Simulation summary

Task: estimate the r2SCAN result for SrEuNBr [P2/m] (remark: the magnetic order is undecided).
Answer: M_tot per f.u. 7.0 μB

Q: What does r2SCAN give for Sr₄Ca₆(O₂)(PO₄)₆ [P3̄]?
A: The net moment is 0.00 μB/formula unit.

Task: estimate the r2SCAN result for TmHg₃ [P6₃/mmc] (remark: 4f moments left out).
Answer: magnetic moment 0.00 μB per formula unit

Task: estimate the r2SCAN+rVV10 result for CsRh₄Ge₃ [R3̄m].
Answer: total spin moment per formula unit 0.00 μB

Q: What does r2SCAN+rVV10 give for La₂CoSb₄ [P4̄m2]?
A: The net moment per formula unit is 0.00 μB.

Q: What does r2SCAN give for K₂TeSe₂ [Pmmn]?
A: The total magnetic moment is 0.00 μB per formula unit.

Q: What does r2SCAN+U give for Ba₂CuUO₆ [I4/mmm] (remark: the magnetic order is undecided)?
A: The M_tot per f.u. is 1.0 μB.

Task: estimate the r2SCAN result for Mn₂FeAl₃ [P4/mmm].
Answer: total spin moment 4.59 μB per formula unit

Task: estimate the r2SCAN result for Sc6MnAs2 [P-62m].
Answer: net moment 1.50 μB/formula unit

Task: estimate the HSE06 result for CoPtCu₅ [Cm] (remark: another spin order may be lower).
Answer: total magnetic moment per formula unit 2.09 μB

Q: What does B3LYP give for FeB-type MnB [Pnma]?
A: The magnetic moment per formula unit is 2.4 μB.

Q: What does r2SCAN+rVV10 give for Zr₂NCl₂ [R3̄m]?
A: The total magnetic moment is 0.00 μB/formula unit.

Q: What does PBEsol give for Ta7Fe6 [R-3m] (remark: other calculations of this phase find no net moment)?
A: The total spin moment per formula unit is 6.58 μB.

Q: What does PBE give for La₄Ti₃O₁₂ [R3̄]?
A: The magnetic moment per formula unit is 0.00 μB.

Task: estimate the PBE+U result for FeBF₅ [P4/n].
Answer: total magnetic moment 0.00 μB/formula unit

Q: What does r2SCAN give for PdCuAsO [P4/nmm]?
A: The net moment per formula unit is 0.00 μB.